VAsI (P-6m2) by rev-vdW-DF2 -> unit cell volume (Z = 2) 158.9 Å³